DFT results

Q: What does r²SCAN+D4 give for ordered Ga0.5Al0.5Sb (space group P3m1)?
A: The conventional cell volume is 115.5 Å³, the number of atoms in the cell is 4 and the volume per atom is 28.87 Å³.

Task: estimate the DFT-PBE result for ordered Ga0.5In0.5N (space group R3m).
Answer: conventional cell volume (hexagonal axes, 12 atoms) 167.0 Å³ and volume per atom 13.91 Å³

Q: What does SevenNet-0 (machine-learned potential) give for LuOF (lutetium oxyfluoride) (space group R-3m)?
A: The conventional cell volume (hexagonal axes, 18 atoms) is 223.8 Å³.

Q: What does DFT (LDA) give for LaHfP2 (space group R-3m)?
A: The conventional cell volume (hexagonal axes) is 250.8 Å³ and the number of atoms in the cell is 12.

Task: estimate the rev-vdW-DF2 result for TiMo3Se2Te6 (space group P3m1).
Answer: conventional cell volume (12 atoms) 296.5 Å³

Q: What does PBEsol+D3(BJ) give for NaBaHgAs (space group F-43m)?
A: The conventional cell volume (16 atoms) is 423.4 Å³.

Q: What does DFT-r2SCAN give for Sc4P3Se (space group Cmmm)?
A: The conventional cell volume is 306.2 Å³ and the number of atoms in the cell is 16.

Q: What does PET-OMat-S (machine-learned potential) give for MnFePdNi5 (space group Amm2)?
A: The conventional cell volume is 189.0 Å³ and the number of atoms in the cell is 16.

Q: What does DFT-r2SCAN give for ZrZnIn (space group Cmmm)?
A: The conventional cell volume is 235.0 Å³, the number of formula units Z is 4 and the volume per atom is 19.58 Å³.

Q: What does DFT-r2SCAN give for Lu2PtSi (space group Amm2)?
A: The conventional cell volume (8 atoms) is 165.7 Å³.

Q: What does DFT-PBEsol give for 3C-SiC (space group F-43m)?
A: The conventional cell volume (Z = 4) is 82.83 Å³.

Q: What does r²SCAN+rVV10 give for Li2InGaSe2Te2 (space group C2)?
A: The conventional cell volume is 440.7 Å³ and the number of formula units Z is 2.

Task: estimate the DFT (LDA) result for Bi2Ge2Te5 (space group P-3m1).
Answer: conventional cell volume 263.2 Å³ and number of atoms in the cell 9

Q: What does DFT-PBE give for Sr2ZrTiO6 (space group Pmm2)?
A: The conventional cell volume is 136.2 Å³ and the number of formula units Z is 1.

Q: What does r²SCANh give for YHf6N9 (space group R-3)?
A: The conventional cell volume (hexagonal axes) is 664.8 Å³, the number of atoms in the cell is 48 and the volume per atom is 13.85 Å³.

Task: estimate the DFT-r2SCAN result for D03 TbMg3.
Answer: conventional cell volume 389.6 Å³ and number of atoms in the cell 16

Q: What does DFT-r2SCAN give for Cu4Si3 (space group R-3m)?
A: The conventional cell volume (hexagonal axes, Z = 6) is 585.9 Å³.

Task: estimate the DFT (LDA) result for IrCuZnAl (space group I-4m2).
Answer: conventional cell volume (8 atoms) 101.7 Å³ and volume per atom 12.71 Å³

Q: What does OFR2 give for ordered Hf0.25Zr0.75Pd2 (space group Immm)?
A: The conventional cell volume is 402.5 Å³, the number of atoms in the cell is 24 and the volume per atom is 16.77 Å³.

Q: What does DFT-r2SCAN give for La2RuPd3As4 (space group P-4m2)?
A: The conventional cell volume is 193.9 Å³ and the number of formula units Z is 1.

Task: estimate the DFT-PBEsol result for Co2Fe2PtNi3 (space group I4mm).
Answer: conventional cell volume (Z = 2) 180.7 Å³

Task: estimate the MACE-MPA-0 (machine-learned potential) result for Ba2SbNbO6 (space group Amm2).
Answer: conventional cell volume 320.5 Å³, number of formula units Z 2 and volume per atom 16.02 Å³

Task: estimate the r²SCAN+D3(BJ) result for Mg4BiSbN6 (space group Cm).
Answer: conventional cell volume 330.5 Å³ and number of formula units Z 2

Q: What does DFT-r2SCAN give for Ta3B2 (space group P4/mbm)?
A: The conventional cell volume is 125.6 Å³ and the number of atoms in the cell is 10.

Task: estimate the PET-OMAD-S (machine-learned potential) result for rock salt gallium nitride (space group Fm-3m).
Answer: conventional cell volume (8 atoms) 75.28 Å³

Task: estimate the DFT-r2SCAN result for Ti4AlAg3 (space group I4/mmm).
Answer: conventional cell volume (Z = 2) 265.9 Å³

Task: estimate the DFT (LDA) result for Al3N2P (space group Imm2).
Answer: conventional cell volume 154.1 Å³ and number of formula units Z 2

Task: estimate the DFT-r2SCAN result for BaPt2ZnAl (space group I-4m2).
Answer: conventional cell volume (10 atoms) 210.0 Å³ and volume per atom 21.00 Å³

Task: estimate the DFT-PBEsol result for Sr2TiMoO6 (space group Fm-3m).
Answer: conventional cell volume 482.1 Å³, number of formula units Z 4 and volume per atom 12.05 Å³

Task: estimate the DFT-PBEsol result for HfMoAs2O2 (space group C2/m).
Answer: conventional cell volume (24 atoms) 382.4 Å³ and volume per atom 15.93 Å³

Q: What does DFT-r2SCAN give for Ca2Ni3CuSi4 (space group P-4m2)?
A: The conventional cell volume (10 atoms) is 151.5 Å³.

Task: estimate the GFN1-xTB (tight binding) result for Ga2AlAs3 (space group I-4m2).
Answer: conventional cell volume (12 atoms) 278.6 Å³